Calculated properties

r2SCAN+rVV10 gives KPdSb<sub>2</sub> (space group R3m) a field gradient Vzz (K) of -1.54 ×10²¹ V/m², a field gradient's asymmetry (K) of 0.00, a quadrupole coupling size (K) of 2.24 MHz, a highest NQR line (K) of 1.12 MHz, a field gradient Vzz (Pd) of 1.29 ×10²¹ V/m² and a field gradient's asymmetry (Pd) of 0.00.
DFT-r2SCAN gives NiIr<sub>4</sub>In<sub>5</sub> (space group P4/mmm) a field gradient Vzz (Ni) of -1.52 ×10²¹ V/m², a field gradient's asymmetry (Ni) of 0.00, a quadrupole coupling size (Ni) of 5.97 MHz and a highest NQR line (Ni) of 2.98 MHz.
DFT-r2SCAN predicts that Ba<sub>2</sub>RhIrN<sub>2</sub> (space group Pmmm) has a field gradient Vzz (Ba) of -16.1 ×10²¹ V/m², a field gradient's asymmetry (Ba) of 0.03, a quadrupole coupling size (Ba) of 91.7 MHz, a highest NQR line (Ba) of 45.9 MHz, a field gradient Vzz (Rh) of -16.9 ×10²¹ V/m² and a field gradient's asymmetry (Rh) of 0.23.
DFT-r2SCAN predicts that SrAu<sub>6</sub>Bi<sub>2</sub> (space group Immm) has a field gradient Vzz (Sr) of 4.64 ×10²¹ V/m², a field gradient's asymmetry (Sr) of 0.94, a quadrupole coupling size (Sr) of 34.2 MHz, a highest NQR line (Sr) of 5.27 MHz, a field gradient Vzz (Bi) of 39.2 ×10²¹ V/m² and a field gradient's asymmetry (Bi) of 0.75.
r2SCAN+rVV10 gives CH<sub>5</sub>PO<sub>3</sub>N<sub>2</sub> (space group P-1) a field gradient Vzz (C) of 4.06 ×10²¹ V/m², a field gradient's asymmetry (C) of 0.62, a field gradient Vzz (P) of -4.52 ×10²¹ V/m² and a field gradient's asymmetry (P) of 0.75.
DFT-r2SCAN predicts that Ba<sub>3</sub>LaO<sub>4</sub> (space group Pmn2<sub>1</sub>) has a field gradient Vzz (La) of 10.9 ×10²¹ V/m², a field gradient's asymmetry (La) of 0.72, a quadrupole coupling size (La) of 54.2 MHz and a highest NQR line (La) of 11.0 MHz.
r2SCAN+rVV10 gives KAgZrTe3 (space group P21/m) a field gradient Vzz (Zr) of -4.18 ×10²¹ V/m², a field gradient's asymmetry (Zr) of 0.21, a quadrupole coupling size (Zr) of 17.8 MHz and a highest NQR line (Zr) of 5.29 MHz.
DFT-r2SCAN predicts that CsCu<sub>2</sub>F<sub>7</sub> (space group C2/c) has a field gradient Vzz (Cs) of -2.83 ×10²¹ V/m², a field gradient's asymmetry (Cs) of 0.20, a quadrupole coupling size (Cs) of 0.235 MHz, a highest NQR line (Cs) of 0.050 MHz, a field gradient Vzz (Cu) of -25.8 ×10²¹ V/m² and a field gradient's asymmetry (Cu) of 0.03.